DFT results

| Formula | Symmetry | Method | Result |
|---|---|---|---|
| orthorhombic WPt | Pmma, no. 51 | GGA-PBE | unit cell volume 62.16 Å³; number of formula units Z 2 |
| orthorhombic BaTa2Se4 | Pbcm, no. 57 | HSE06 hybrid DFT | unit cell volume 693.8 Å³; number of formula units Z 4; volume per atom 24.78 Å³ |
| tetragonal KCo2As2 | I4/mmm, no. 139 | SG4 | unit cell volume (Z = 2) 186.0 Å³; volume per atom 18.60 Å³ |
| monoclinic Ca2ScIn2GaO8 | C2/m, no. 12 | HSE06 hybrid DFT | unit cell volume (28 atoms) 373.8 Å³ |
| orthorhombic Er3Mn8B6 | Fmmm, no. 69 | GGA-PBE | unit cell volume (Z = 4) 809.9 Å³ |
| 3C-silicon carbide | F-43m, no. 216 | PBE0 | unit cell volume 82.24 Å³; number of atoms in the cell 8 |
| trigonal In4YSb3N8 | P3m1, no. 156 | GGA-PBEsol | unit cell volume 268.4 Å³; number of atoms in the cell 16 |
| Mn5Fe2 | C2/c | PET-OMat-S (machine-learned potential) | unit cell volume 296.4 Å³; number of atoms in the cell 28 |
| cubic Y2CuIn | Fm-3m, no. 225 | GGA-PBEsol | unit cell volume (Z = 4) 372.6 Å³ |
| monoclinic RbLiZnO2 | C2/m, no. 12 | r2SCAN meta-GGA | unit cell volume (20 atoms) 272.6 Å³; volume per atom 13.63 Å³ |
| ZnPbBi2 | P4/mmm | PET-OMat-S (machine-learned potential) | unit cell volume (4 atoms) 114.1 Å³; volume per atom 28.53 Å³ |
| Bi6CdO4(PO4)4 | P-1 | r2SCAN meta-GGA | unit cell volume 417.3 Å³; number of formula units Z 1 |
| monoclinic TiCrNb16 | C2/m, no. 12 | r2SCAN meta-GGA | unit cell volume 632.9 Å³; number of atoms in the cell 36; volume per atom 17.58 Å³ |
| rhombohedral sodium metaphosphate | R3m, no. 160 | rev-vdW-DF2 | unit cell volume (hexagonal axes, 15 atoms) 217.3 Å³ |
| trigonal ScZr3C2S2 | P3m1, no. 156 | r2SCAN meta-GGA | unit cell volume (Z = 1) 123.7 Å³ |
| K3AuSn4 | Pmmn | r2SCAN meta-GGA | unit cell volume 594.2 Å³; number of formula units Z 2 |
| trigonal bismuth triselenide | P-3m1, no. 164 | HSE06+D3 | unit cell volume (5 atoms) 139.7 Å³ |
| FeScF6 | R-3 | r²SCAN+U | unit cell volume (hexagonal axes) 335.5 Å³; number of formula units Z 3; volume per atom 13.98 Å³ |
| rock salt scandium mononitride | - | GGA-PBE | unit cell volume 92.23 Å³; number of atoms in the cell 8 |
| orthorhombic Rb2P5N | Fmmm, no. 69 | r2SCAN meta-GGA | unit cell volume 1028 Å³; number of formula units Z 4 |
| hexagonal ZrNbSiC | P-6m2, no. 187 | PET-MAD-S 1.6 (machine-learned potential) | unit cell volume (Z = 2) 120.1 Å³ |
| trigonal barium titanium oxide | P3m1, no. 156 | SevenNet-l3i5 (machine-learned potential) | unit cell volume (5 atoms) 70.86 Å³ |
| triclinic Fe2(AsO4)(PO4) | P1, no. 1 | r²SCAN+U | unit cell volume 209.2 Å³; number of formula units Z 1; volume per atom 17.43 Å³ |
| orthorhombic RuTaO4 | Cmmm, no. 65 | GGA-PBEsol | unit cell volume (Z = 2) 133.0 Å³ |